DFT (PBE) run on ZrNbC2 (P-6m2) finished: volume of the unit cell = 50.21 Å³, number of formula units Z = 1
MACE-MPA-0 (machine-learned potential) run on HfZrTi2Nb2N6 (P3m1) finished: conventional cell volume (24 atoms) = 260.1 Å³
r2SCAN+U run on CaFe2O4 (Pnma) finished: unit-cell volume = 298.8 Å³, number of atoms in the cell = 28, volume per atom = 10.67 Å³
DFT (PBEsol) run on Ti3Te (Cmcm) finished: cell volume V (Z = 4) = 287.0 Å³, volume per atom = 17.94 Å³